DFT results

| Crystal | Symmetry | Theory | Volume of the unit cell [Å³] | Number of formula units Z |
|---|---|---|---|---|
| Ba$_{2}$LuInAu$_{2}$Te$_{6}$ | C2/m, monoclinic | PET-OMat-S (machine-learned potential) | 774.7 | 2 |
| Tl$_{2}$InTi$_{15}$O$_{12}$Te$_{6}$ | Amm2, orthorhombic | r2SCAN | 1237 | 2 |